Computed values

| formula | symmetry | functional | result |
|---|---|---|---|
| Li3Ti4O9 | Cm | DFT (r2SCAN) | cell volume 318.4 Å³; number of formula units Z 2 |
| Li2Ba2HfSe5 | C2/m | hybrid DFT (HSE06) | cell volume (Z = 2) 528.8 Å³ |
| GdTeCl | Pmmn, no. 59 | r2SCAN+rVV10 | cell volume (6 atoms) 202.2 Å³; volume per atom 33.70 Å³ |
| ZrNbW₂N₄ | Pmm2, no. 25 | PET-OMat-S (machine-learned potential) | cell volume (8 atoms) 86.27 Å³ |